DFT results

magnesium aluminum hydride (MgAlH₅) (space group C222₁) was studied in HSE06 hybrid DFT, where its calculated least direct gap equals 4.62 eV.

Within HSE06+SOC, the interface of InAs with Al₀.₁₂₅Ga₀.₈₇₅As₀.₀₆₂₅Sb₀.₉₃₇₅, coherently strained to (001)-oriented InP is found to have an electron barrier from the first layer into the second of 1.03 eV, a hole barrier from the first layer into the second of -0.583 eV, a calculated first layer's gap of 0.319 eV and a calculated second layer's gap of 0.760 eV.

calcium ytterbium indium selenide (CaYbInSe₄) (space group Pnma) was studied in r2SCAN+rVV10, where its electron mass (along a) equals 6.7 m_e, its electron mass (along b) equals 10 m_e and its electron mass (along c) equals 17 m_e.

TlVCl6 (space group R-3) was studied in r2SCAN+rVV10 shifted to the HSE06 gap, where its calculated onset above band gap equals 0.14 eV, its onset of direct absorption at 10 per μm equals 1.79 eV, its direct absorption at 589 nm equals 37 per μm and its efficiency of an ideal solar cell 0.5 μm thick by direct absorption equals 25.0 %.